With r2SCAN+U, we obtain for CoCrF₆Rb (space group C2/m, #12) a unit cell volume (36 atoms) of 546.1 Å³.
With HSE06 hybrid DFT, we obtain for HfN₃Sc₂ (space group Immm, #71) a volume of the conventional unit cell of 136.1 Å³ and a number of formula units Z of 2.